Calculations on CoMnN2 (I-42d) with r2SCAN + spin-orbit coupling yield an orbital moments (spins along c, Co) of 0.067 μB, an orbital moments (spins along c, Mn) of -0.006 μB, an orbital moments (spins along a, Co) of 0.060 μB and an orbital moments (spins along a, Mn) of -0.005 μB.
With r2SCAN + spin-orbit coupling, we obtain for Tc2VO8 (C2/m) an orbital moments (spins along [401], V) of -0.041 μB and an orbital moments (spins along [401], Tc) of -0.004 μB.
With r2SCAN + spin-orbit coupling, we obtain for Nb2CrSe4 (C2/m) an orbital moments (spins along [0.36 0 1], Nb) of -0.003 μB and an orbital moments (spins along b, Nb) of -0.003 μB.
Calculations on CuTl2Cl2F2 (Cmce) with r2SCAN + spin-orbit coupling yield an orbital moments (spins along a, Cu) of 0.040 μB and an orbital moments (spins along c, Cu) of 0.049 μB.
Calculations on Al3NiCo2 (P4/mmm) with r2SCAN + spin-orbit coupling yield an orbital moments (spins along a, Ni) of 0.007 μB and an orbital moments (spins along c, Ni) of 0.001 μB.
With r2SCAN + spin-orbit coupling, we obtain for MoNaRb2Cl6 (Fm-3m) an orbital moments (spins along c, Mo) of -0.056 μB and an orbital moments (spins along a, Mo) of -0.055 μB.
With r2SCAN + spin-orbit coupling, we obtain for NiCuGeS4 (Imma) an orbital moments (spins along a, Cu) of 0.004 μB and an orbital moments (spins along a, Ni) of 0.042 μB.
With r2SCAN + spin-orbit coupling, we obtain for Heusler InMnPd2 an orbital moments (spins along a, Pd) of 0.009 μB and an orbital moments (spins along a, Mn) of 0.007 μB.
With r2SCAN + spin-orbit coupling, we obtain for Ni3Nb2Si Laves phase an orbital moments (spins along c, Nb) of -0.009 μB, an orbital moments (spins along c, Ni) of 0.031 μB and an orbital moments (spins along a, Ni) of 0.027 μB.
Calculations on NiCo3Fe2 (Cmmm) with r2SCAN + spin-orbit coupling yield an orbital moments (spins along c, Ni) of 0.067 μB.
With r2SCAN + spin-orbit coupling, we obtain for Rb2GeVF6 (Fm-3m) an orbital moments (spins along a, V) of -0.028 μB.
With r2SCAN + spin-orbit coupling, we obtain for Ir2MnGa (P4/mmm) an orbital moments (spins along b, Ga) of 0.000 μB and an orbital moments (spins along c, Ga) of 0.003 μB.
With r2SCAN + spin-orbit coupling, we obtain for Pd3CoFe2 (Cmmm) an orbital moments (spins along a, Co) of 0.088 μB and an orbital moments (spins along b, Co) of 0.087 μB.
Calculations on VNbO4 (I4_1/a) with r2SCAN + spin-orbit coupling yield an orbital moments (spins along c, Nb) of -0.002 μB, an orbital moments (spins along c, V) of -0.028 μB, an orbital moments (spins along a, Nb) of -0.002 μB and an orbital moments (spins along a, V) of -0.033 μB.
With r2SCAN + spin-orbit coupling, we obtain for Co5Fe3 (Im-3m) an orbital moments (spins along a, Fe) of 0.046 μB.
With r2SCAN + spin-orbit coupling, we obtain for RhFeScSi2 (I-4m2) an orbital moments (spins along b, Rh) of 0.002 μB and an orbital moments (spins along [1 0 −0.08], Rh) of 0.000 μB.